Computed values

When La1 Na3 O6 in P2₁3 is calculated with r2SCAN, the unit-cell volume is 499.2 Å³, the number of atoms in the cell is 40 and the volume per atom is 12.48 Å³. We ran r²SCAN+rVV10 on Tl2Au3Se2Br in C2/m and found that its unit-cell volume is 457.6 Å³ and its number of atoms in the cell is 16. We ran SevenNet-0 (machine-learned potential) on Rb1 Se1 Tl1 in F-43m and found that its unit-cell volume is 474.7 Å³, its number of formula units Z is 4 and its volume per atom is 39.56 Å³. When Ba1 La1 Mg4 in F-43m is calculated with BEEF-vdW, the unit-cell volume is 740.7 Å³, the number of formula units Z is 4 and the volume per atom is 30.86 Å³.